Task: estimate the r2SCAN+rVV10 result for the 119Sn Mössbauer spectrum of Rb2U2SnSe6 (C2/m).
Answer: δ(Sn) relative to CaSnO3 or SnO2 3.88 mm/s, ΔEQ(Sn) 0.17 mm/s, electric field gradient (EFG) Vzz at tin nuclei -2.01 ×10²¹ V/m² and asymmetry parameter of the electric field gradient at Sn 0.34